Simulation summary

## Ti2Pt15Sn3 (R-3m)
PBEsol with the coupling to phonons results
electronic specific heat coefficient γ: 14.89 mJ/(mol K²)

## Sn2Nb (Fddd)
PBEsol with the coupling to phonons results
electronic specific heat coefficient γ: 6.32 mJ/(mol K²)